DFT results

## Lu₂BeSi (space group #11), non-spin-polarized
DFT-r2SCAN results
bulk modulus B: 83 GPa